{"compound": "tetragonal YSrB12", "space_group": "#123", "method": "DFT (r2SCAN)", "principal EFG component V_zz at the Sr site [×10²¹ V/m²]": 0.24, "Sr quadrupolar asymmetry parameter η_Q": 0.00, "absolute value of the nuclear quadrupole coupling constant of strontium [MHz]": 1.76, "highest pure quadrupole resonance frequency of strontium [MHz]": 0.294, "principal EFG component V_zz at the Y site [×10²¹ V/m²]": -0.18, "Y quadrupolar asymmetry parameter η_Q": 0.00}
{"compound": "monoclinic Pt2Ca6O", "space_group": "#14", "method": "DFT (r2SCAN)", "principal EFG component V_zz at the O site [×10²¹ V/m²]": 1.59, "O quadrupolar asymmetry parameter η_Q": 0.66, "absolute value of the nuclear quadrupole coupling constant of oxygen [MHz]": 0.984, "highest pure quadrupole resonance frequency of oxygen [MHz]": 0.275}
{"compound": "monoclinic NpNaI4", "space_group": "#12", "method": "r²SCAN+rVV10", "principal EFG component V_zz at the Na site [×10²¹ V/m²]": 0.41, "Na quadrupolar asymmetry parameter η_Q": 0.14, "absolute value of the nuclear quadrupole coupling constant of sodium [MHz]": 1.04, "highest pure quadrupole resonance frequency of sodium [MHz]": 0.522}
{"compound": "Ag2AuSiS4", "space_group": "I-42m", "method": "DFT (r2SCAN)", "principal EFG component V_zz at the Ag site [×10²¹ V/m²]": -4.61, "Ag quadrupolar asymmetry parameter η_Q": 0.00, "Si quadrupolar asymmetry parameter η_Q": 0.00, "principal EFG component V_zz at the S site [×10²¹ V/m²]": -8.04, "S quadrupolar asymmetry parameter η_Q": 0.90}
{"compound": "monoclinic Y2CaSrSe4", "space_group": "#10", "method": "r²SCAN+rVV10", "principal EFG component V_zz at the Sr site [×10²¹ V/m²]": -0.77, "Sr quadrupolar asymmetry parameter η_Q": 0.50, "absolute value of the nuclear quadrupole coupling constant of strontium [MHz]": 5.71, "highest pure quadrupole resonance frequency of strontium [MHz]": 0.932, "principal EFG component V_zz at the Ca site [×10²¹ V/m²]": -0.26, "Ca quadrupolar asymmetry parameter η_Q": 0.73}
{"compound": "Zr2Co2Ga", "space_group": "C2/c", "method": "DFT (r2SCAN)", "principal EFG component V_zz at the Zr site [×10²¹ V/m²]": 4.85, "Zr quadrupolar asymmetry parameter η_Q": 0.49, "absolute value of the nuclear quadrupole coupling constant of zirconium [MHz]": 20.6, "highest pure quadrupole resonance frequency of zirconium [MHz]": 5.93, "principal EFG component V_zz at the Co site [×10²¹ V/m²]": 2.23, "Co quadrupolar asymmetry parameter η_Q": 0.67}
{"compound": "trigonal MgCa2Cs3Cl9", "space_group": "#164", "method": "r²SCAN+rVV10", "principal EFG component V_zz at the Ca site [×10²¹ V/m²]": -0.079, "Ca quadrupolar asymmetry parameter η_Q": 0.00, "absolute value of the nuclear quadrupole coupling constant of calcium [MHz]": 0.078, "highest pure quadrupole resonance frequency of calcium [MHz]": 0.017, "principal EFG component V_zz at the Mg site [×10²¹ V/m²]": 0.039, "Mg quadrupolar asymmetry parameter η_Q": 0.00}
{"compound": "monoclinic BeAcBrF4", "space_group": "#12", "method": "DFT (r2SCAN)", "principal EFG component V_zz at the Be site [×10²¹ V/m²]": 0.24, "Be quadrupolar asymmetry parameter η_Q": 0.75, "absolute value of the nuclear quadrupole coupling constant of beryllium [MHz]": 0.306, "highest pure quadrupole resonance frequency of beryllium [MHz]": 0.166, "principal EFG component V_zz at the Ac site [×10²¹ V/m²]": 12.9, "Ac quadrupolar asymmetry parameter η_Q": 0.73}
{"compound": "BaRh2In2", "space_group": "I4/mmm", "method": "DFT (r2SCAN)", "principal EFG component V_zz at the Ba site [×10²¹ V/m²]": -12.1, "Ba quadrupolar asymmetry parameter η_Q": 0.00, "absolute value of the nuclear quadrupole coupling constant of barium [MHz]": 68.8, "highest pure quadrupole resonance frequency of barium [MHz]": 34.4, "principal EFG component V_zz at the Rh site [×10²¹ V/m²]": 3.24, "Rh quadrupolar asymmetry parameter η_Q": 0.00}
{"compound": "hexagonal Nb4C3S", "space_group": "#194", "method": "DFT (r2SCAN)", "principal EFG component V_zz at the S site [×10²¹ V/m²]": 4.48, "S quadrupolar asymmetry parameter η_Q": 0.00, "absolute value of the nuclear quadrupole coupling constant of sulfur [MHz]": 7.52, "highest pure quadrupole resonance frequency of sulfur [MHz]": 3.76}
{"compound": "orthorhombic AuCa2GeSi2", "space_group": "#69", "method": "DFT (r2SCAN)", "principal EFG component V_zz at the Ge site [×10²¹ V/m²]": 4.06, "absolute value of the nuclear quadrupole coupling constant of germanium [MHz]": 19.3, "highest pure quadrupole resonance frequency of germanium [MHz]": 3.10}
{"compound": "monoclinic CrAg2H2F8", "space_group": "#12", "method": "r²SCAN+U", "principal EFG component V_zz at the Ag site [×10²¹ V/m²]": -9.51, "Ag quadrupolar asymmetry parameter η_Q": 0.74, "principal EFG component V_zz at the Cr site [×10²¹ V/m²]": 3.22, "Cr quadrupolar asymmetry parameter η_Q": 0.24, "absolute value of the nuclear quadrupole coupling constant of chromium [MHz]": 11.7, "highest pure quadrupole resonance frequency of chromium [MHz]": 5.89}
{"compound": "monoclinic AgOF2", "space_group": "#5", "method": "r²SCAN+rVV10", "principal EFG component V_zz at the Ag site [×10²¹ V/m²]": -10.5, "Ag quadrupolar asymmetry parameter η_Q": 0.50, "principal EFG component V_zz at the O site [×10²¹ V/m²]": 14.2, "O quadrupolar asymmetry parameter η_Q": 0.07, "absolute value of the nuclear quadrupole coupling constant of oxygen [MHz]": 8.81, "highest pure quadrupole resonance frequency of oxygen [MHz]": 2.64}
{"compound": "triclinic Mn3GeS7", "space_group": "#1", "method": "r²SCAN+rVV10", "principal EFG component V_zz at the Ge site [×10²¹ V/m²]": 2.02, "Ge quadrupolar asymmetry parameter η_Q": 0.98, "absolute value of the nuclear quadrupole coupling constant of germanium [MHz]": 9.56, "highest pure quadrupole resonance frequency of germanium [MHz]": 1.46}
{"compound": "orthorhombic Sn2GaIn2Zn", "space_group": "#72", "method": "DFT (r2SCAN)", "principal EFG component V_zz at the Sn site [×10²¹ V/m²]": 3.33, "Sn quadrupolar asymmetry parameter η_Q": 0.83}
{"compound": "orthorhombic CuLaCaSeS2", "space_group": "#63", "method": "DFT (r2SCAN)", "principal EFG component V_zz at the Ca site [×10²¹ V/m²]": -1.86, "Ca quadrupolar asymmetry parameter η_Q": 0.24, "absolute value of the nuclear quadrupole coupling constant of calcium [MHz]": 1.83, "highest pure quadrupole resonance frequency of calcium [MHz]": 0.391, "principal EFG component V_zz at the La site [×10²¹ V/m²]": 6.90, "La quadrupolar asymmetry parameter η_Q": 0.14}